First-principles data

formula  method  C33 [GPa]  C44 [GPa]  C66 [GPa]
GdAlO3 perovskite  r2SCAN0  421  158  170